Computed values

1. intermetallic Ba6Rh2Au (P-31m, No. 162): r2SCAN meta-GGA volume 43.5 Å³/atom